{"formula": "tetragonal Y2NbRuSi2", "sg": "P-4m2, #115", "xc": "DFT (r2SCAN)", "number of 4d electrons per yttrium atom in filled states": 2.1, "centroid of the occupied Y 4d PDOS (EF = 0) [eV]": -2.00, "number of 4d electrons per niobium atom in filled states": 4.2, "centroid of the occupied Nb 4d PDOS (EF = 0) [eV]": -2.62, "number of 4d electrons per ruthenium atom in filled states": 7.3, "centroid of the occupied Ru 4d PDOS (EF = 0) [eV]": -2.59}
{"formula": "orthorhombic Y2IrSn6", "sg": "Cmmm, #65", "xc": "DFT (r2SCAN)", "number of 4d electrons per yttrium atom in filled states": 2.2, "centroid of the occupied Y 4d PDOS (EF = 0) [eV]": -2.10, "number of 5d electrons per iridium atom in filled states": 8.2, "centroid of the occupied Ir 5d PDOS (EF = 0) [eV]": -2.69, "number of 5s electrons per tin atom in filled states": 1.4, "centroid of the occupied Sn 5s PDOS (EF = 0) [eV]": -7.35}